Sc2AlO [#194]; DFT (LDA); density of states within about 0.2 eV of the Fermi level: 0.339 states/eV per atom
CuGa2O4 [#91]; r2SCAN+U; energy above hull: 21 meV/atom; density: 6.20 g/cm³; vs experiment: CuGa2O4 (spinel, Fd-3m): density = 6.17 g/cm³ (X-ray density)
Cu2CoTe3 [C2/m]; DFT-r2SCAN; colour CIELAB (L*): 72; colour CIELAB (a*): 3; colour CIELAB (b*): 8; colour CIELAB (C*): 9
AcTlTe2 [#166]; DFT-r2SCAN; volume: 40.8 Å³ per atom